DFT results

## VPt [P4/mmm]
r2SCAN results
distance to the convex hull: 41 meV/atom
cohesive energy of the solid: 5.81 eV atom⁻¹
N(EF): 0.64 per eV per atom
unrenormalised electronic heat capacity coefficient: 3.04 mJ/(mol K²)
crystal density: 14.38 g/cm3
energy of formation including the spin-orbit interaction: -0.634 eV atom⁻¹

## Cu7Ag2Au2 [P-1]
r2SCAN results
distance to the convex hull: 116 meV/atom
cohesive energy of the solid: 3.54 eV atom⁻¹
N(EF): 0.28 per eV per atom
unrenormalised electronic heat capacity coefficient: 7.4 mJ/(mol K²)
crystal density: 11.31 g/cm3
energy of formation including the spin-orbit interaction: 0.076 eV atom⁻¹

## tetragonal BaO2 [I4/mmm]
r²SCAN, harmonic results
edge wavenumber ratio ν_high/ν_low for the first gap in the r2SCAN lattice vibration spectrum (1 in the absence of a gap): 2.56
zero-point energy (r2SCAN): 46.6 meV/atom
r²SCAN-calculated S_vib at 298 K: 89.4 J/(mol K)
lab value: standard entropy = 93.1 J/(mol K) (298 K)

## Zr2Cr4Si3C3 [C2/c]
r2SCAN results
distance to the convex hull: 51 meV/atom
cohesive energy of the solid: 5.61 eV atom⁻¹
N(EF): 0.39 per eV per atom
unrenormalised electronic heat capacity coefficient: 11.0 mJ/(mol K²)
crystal density: 5.94 g/cm3

## trigonal Fe3TiSi2 [#164]
PET-OMAD-S (machine-learned potential) results
remark: doubtful: differences from other cells or methods may come from unequal k-meshes, smearings or other settings
entropy (298.15 K): 118.62 J/(mol K)

## hexagonal Zr6RuSn2 [#189]
r2SCAN results
distance to the convex hull: 29 meV/atom
cohesive energy of the solid: 5.72 eV atom⁻¹
N(EF): 1.13 per eV per atom
unrenormalised electronic heat capacity coefficient: 24.03 mJ/(mol K²)
crystal density: 7.47 g/cm3
energy of formation including the spin-orbit interaction: -0.508 eV atom⁻¹

## Sr2AgIn2 [Amm2]
r2SCAN results
distance to the convex hull: 49 meV/atom
cohesive energy of the solid: 2.70 eV atom⁻¹
N(EF): 0.45 per eV per atom
unrenormalised electronic heat capacity coefficient: 5.25 mJ/(mol K²)
crystal density: 5.64 g/cm3

## monoclinic Sr2Pd3O8 [#12]
r2SCAN results
vibrational contribution to the entropy at 50 K: 17 J/(mol K)
vibrational contribution to the entropy at 100 K: 61 J/(mol K)
vibrational contribution to the entropy at 200 K: 160 J/(mol K)
vibrational contribution to the entropy at 298 K: 248 J/(mol K)
vibrational contribution to the entropy at 600 K: 443 J/(mol K)
vibrational contribution to the entropy at 1000 K: 601 J/(mol K)

## Ba4Y2Cu5FeO14 [Cmmm]
r²SCAN+U results
distance to the convex hull: 31 meV/atom
N(EF): 0.12 per eV per atom
unrenormalised electronic heat capacity coefficient: 7.3 mJ/(mol K²)
crystal density: 6.35 g/cm3

## L12 PtNi3 [#221], +1.5% biaxial strain in the (001) plane
PBEsol+DMFT results
γel: 42.92 mJ/(mol K²)

## tetragonal AgCuPS4 [#82]
r2SCAN results
distance to the convex hull: 23 meV/atom
cohesive energy of the solid: 3.40 eV atom⁻¹
N(EF): 0.66 per eV per atom
unrenormalised electronic heat capacity coefficient: 10.85 mJ/(mol K²)
crystal density: 3.63 g/cm3

## LiYUS4 [Imma]
r²SCAN+rVV10 results
distance to the convex hull: 51 meV/atom
cohesive energy of the solid: 5.41 eV atom⁻¹
N(EF): 0.10 per eV per atom
unrenormalised electronic heat capacity coefficient: 1.61 mJ/(mol K²)
crystal density: 4.38 g/cm3
energy of formation including the spin-orbit interaction: -1.943 eV atom⁻¹